Ba3Al2P4 in C2/c, #15 (calculated at 600 K) was studied in r2SCAN+rVV10, where its lattice thermal conductivity κ_L equals 1.1 W/(m K), its isotopically pure κ_ph equals 1.1 W/(m K), its κ_ph with boundary scattering for 100 nm grains equals 0.83 W/(m K), its phonon thermal diffusivity D_ph equals 0.73 mm²/s, its C_V equals 1.46 MJ/(m³ K) and its anharmonic phonon linewidth as a percentage of phonon frequency (weighted by heat capacity) equals 4.2.

Within r2SCAN+rVV10, Sr2Ca2As2O in I4/mmm, #139 (calculated at 300 K) is found to have a lattice thermal conductivity κ_L of 4.2 W/(m K), an isotopically pure κ_ph of 4.3 W/(m K), a κ_ph with boundary scattering for 100 nm grains of 3.0 W/(m K), a phonon thermal diffusivity D_ph of 2.7 mm²/s, a C_V of 1.59 MJ/(m³ K) and an anharmonic phonon linewidth as a percentage of phonon frequency (weighted by heat capacity) of 1.5.

Ga4SnO8 in C2/m, #12 (calculated at 600 K) was studied in r²SCAN, where its lattice thermal conductivity (κ_l) along [100] equals 4.3 W/(m K), its phonon thermal conductivity along b equals 9.4 W/(m K) and its c-axis phonon thermal conductivity k_ph equals 5.6 W/(m K).

TlEuMo2O8 in P4/nnc, #126 (calculated at 300 K) was studied in r²SCAN, where its lattice thermal conductivity (κ_l) along [100] equals 1.0 W/(m K), its phonon thermal conductivity along b equals 1.0 W/(m K) and its c-axis phonon thermal conductivity k_ph equals 1.2 W/(m K).

CdAu2F8 in P4/mcc, #124 (calculated at 300 K) was studied in r²SCAN, where its lattice thermal conductivity κ_L equals 1.5 W/(m K), its isotopically pure κ_ph equals 1.5 W/(m K), its κ_ph with boundary scattering for 100 nm grains equals 1.3 W/(m K), its phonon thermal diffusivity D_ph equals 0.68 mm²/s, its C_V equals 2.25 MJ/(m³ K) and its anharmonic phonon linewidth as a percentage of phonon frequency (weighted by heat capacity) equals 4.4.

Within r2SCAN+rVV10, AgInTeSe in Cc, #9 (calculated at 300 K) is found to have a lattice thermal conductivity κ_L of 0.96 W/(m K), an isotopically pure κ_ph of 0.96 W/(m K), a κ_ph with boundary scattering for 100 nm grains of 0.68 W/(m K), a phonon thermal diffusivity D_ph of 0.73 mm²/s, a C_V of 1.32 MJ/(m³ K) and an anharmonic phonon linewidth as a percentage of phonon frequency (weighted by heat capacity) of 6.6.

Within r²SCAN, Ta2Co2AlSb in I-42d, #122 (calculated at 600 K) is found to have a lattice thermal conductivity κ_L of 8.2 W/(m K), an isotopically pure κ_ph of 8.2 W/(m K), a κ_ph with boundary scattering for 100 nm grains of 5.2 W/(m K), a phonon thermal diffusivity D_ph of 3.3 mm²/s, a C_V of 2.46 MJ/(m³ K) and an anharmonic phonon linewidth as a percentage of phonon frequency (weighted by heat capacity) of 1.1.

SrSnS3 in Cmcm, #63 (calculated at 600 K) was studied in r²SCAN, where its lattice thermal conductivity κ_L equals 1.9 W/(m K), its isotopically pure κ_ph equals 1.9 W/(m K), its κ_ph with boundary scattering for 100 nm grains equals 1.5 W/(m K), its phonon thermal diffusivity D_ph equals 1.1 mm²/s, its C_V equals 1.76 MJ/(m³ K) and its anharmonic phonon linewidth as a percentage of phonon frequency (weighted by heat capacity) equals 6.0.

VO2 in C2/m (at 600 K) was studied in r2SCAN+U, where its lattice thermal conductivity (κ_l) along [100] equals 6.8 W/(m K), its phonon thermal conductivity along b equals 10 W/(m K) and its c-axis phonon thermal conductivity k_ph equals 11 W/(m K).

Within r2SCAN+rVV10, AgIn5Se8 in P-42m, #111 (calculated at 600 K) is found to have a lattice thermal conductivity (κ_l) along [100] of 1.0 W/(m K), a phonon thermal conductivity along b of 1.0 W/(m K) and a c-axis phonon thermal conductivity k_ph of 0.45 W/(m K).

Within r2SCAN+U, CoCrWO6 in P42nm, #102 (calculated at 600 K) is found to have a lattice thermal conductivity (κ_l) along [100] of 10 W/(m K), a phonon thermal conductivity along b of 10 W/(m K) and a c-axis phonon thermal conductivity k_ph of 11 W/(m K).

Within r²SCAN, MgScInS4 in Imma, #74 (calculated at 600 K) is found to have a lattice thermal conductivity κ_L of 4.1 W/(m K), an isotopically pure κ_ph of 4.1 W/(m K), a κ_ph with boundary scattering for 100 nm grains of 2.5 W/(m K), a phonon thermal diffusivity D_ph of 2.2 mm²/s, a C_V of 1.85 MJ/(m³ K) and an anharmonic phonon linewidth as a percentage of phonon frequency (weighted by heat capacity) of 3.8.